DFT results

Calculations on cubic F4Si (space group I-43m, #217) with HSE06+BSE yield a binding energy of the lowest zero-momentum exciton of 3.701 eV, an energy of the lowest optically active exciton of 8.155 eV and a real part of the complex refractive index at 589 nm with excitonic effects of 1.338.